Computed values

When orthorhombic YNiO3 perovskite is calculated with PBEsol+DMFT, the largest long-lived d-shell local moment in the paramagnetic state is 0.643 μ_B, the instantaneous d-shell moment (maximum over sites) is 1.375 μ_B and the quasiparticle mass enhancement is 2.776. When AgVO3 (space group R-3) is calculated with PBEsol+DMFT, the largest long-lived d-shell local moment in the paramagnetic state is 0.018 μ_B and the instantaneous d-shell moment (maximum over sites) is 1.480 μ_B. We ran PBEsol+DMFT on Ba3Ni2O6 (space group I4/mmm) (-1.6% (100) biaxial strain) and found that its largest long-lived d-shell local moment in the paramagnetic state is 0.907 μ_B, its instantaneous d-shell moment (maximum over sites) is 1.470 μ_B and its quasiparticle mass enhancement is 2.740. When VNiSi (space group Pnma) is calculated with PBEsol+DMFT, the largest long-lived d-shell local moment in the paramagnetic state is 0.348 μ_B, the instantaneous d-shell moment (maximum over sites) is 1.924 μ_B and the quasiparticle mass enhancement is 1.359.